Task: estimate the PET-OMAD-S (machine-learned potential) result for lanthanum orthotantalate (LaTaO4) [P2/c].
Answer: lowest optical phonon at the zone centre (negative if imaginary) 92.07 cm⁻¹, mean linear thermal expansion coefficient at 300 K 8.107 10⁻⁶/K, mean Grüneisen parameter at 300 K 1.105, heat capacity at constant pressure at 300 K 120.66 J/(mol K) and entropy at 298.15 K 135.72 J/(mol K)
Experiment gives LaTaO4 (layered perovskite) a linear thermal expansion coefficient of 5.33 10⁻⁶/K (dilatometry).

Q: What does PBEsol+DMFT give for SnCo7 [Fm-3m]?
A: The electronic heat capacity coefficient γ is 83.52 mJ/(mol K²).

Task: estimate the PBEsol+DMFT result for TiZrSi [P4/nmm].
Answer: electronic heat capacity coefficient γ 5.124 mJ/(mol K²)

Task: estimate the r2SCAN result for Au6MgSc2 [C2/m].
Answer: energy above hull 55 meV/atom, cohesive energy 4.05 eV/atom, states at Fermi level 0.44 per eV per atom, unenhanced Sommerfeld coefficient 9.36 mJ/(mol K²), density 13.12 g/cm³ and formation energy with spin-orbit coupling -0.701 eV/atom

Q: What does r2SCAN give for AgIrY3 [Fmmm]?
A: The energy above hull is 59 meV/atom, the cohesive energy is 5.00 eV/atom, the states at Fermi level is 0.65 per eV per atom, the unenhanced Sommerfeld coefficient is 7.70 mJ/(mol K²), the density is 7.69 g/cm³ and the formation energy with spin-orbit coupling is -0.525 eV/atom.

Task: estimate the PET-OMAD-S (machine-learned potential) result for Mg3NBi [Pm-3m].
Answer: lowest optical phonon at the zone centre (negative if imaginary) 137.9 cm⁻¹, mean linear thermal expansion coefficient at 300 K 14.49 10⁻⁶/K, mean Grüneisen parameter at 300 K 1.521, heat capacity at constant pressure at 300 K 112.65 J/(mol K) and entropy at 298.15 K 137.60 J/(mol K)

Task: estimate the PBEsol result for GaAlPBi [P-4m2].
Answer: lowest optical phonon at the zone centre (negative if imaginary) 34.26 cm⁻¹, mean linear thermal expansion coefficient at 300 K 5.453 10⁻⁶/K, mean Grüneisen parameter at 300 K 0.648, heat capacity at constant pressure at 300 K 91.28 J/(mol K) and entropy at 298.15 K 133.32 J/(mol K)

Task: estimate the r2SCAN result for Sn3Rh4La2Sb [P-4m2].
Answer: energy above hull 22 meV/atom, cohesive energy 5.03 eV/atom, states at Fermi level 0.55 per eV per atom, unenhanced Sommerfeld coefficient 12.9 mJ/(mol K²), density 8.87 g/cm³ and formation energy with spin-orbit coupling -0.837 eV/atom

Task: estimate the r²SCAN, harmonic, at constant volume result for Mn4B4H [Pmm2].
Answer: harmonic heat capacity at 298 K by r2SCAN 145.8 J/(mol K)

Task: estimate the PBEsol result for TiGeO4 [I-4m2].
Answer: mean linear thermal expansion coefficient at 300 K 3.369 10⁻⁶/K, mean Grüneisen parameter at 300 K 0.717, heat capacity at constant pressure at 300 K 108.00 J/(mol K) and entropy at 298.15 K 92.82 J/(mol K)

Q: What does r²SCAN, harmonic give for SnAs2O7 [C2]?
A: The ratio of the lowest phonon gap's upper edge to its lower (1 if there is no gap) by r2SCAN is 1.03, the zero-point energy by r2SCAN is 77.9 meV per atom and the vibrational entropy at 298 K by r2SCAN is 189 J/(mol K).

Task: estimate the r2SCAN result for CuIr2Zr [P4/mmm].
Answer: energy above hull 55 meV/atom, cohesive energy 6.55 eV/atom, states at Fermi level 0.81 per eV per atom, unenhanced Sommerfeld coefficient 7.60 mJ/(mol K²), density 14.89 g/cm³ and formation energy with spin-orbit coupling -0.583 eV/atom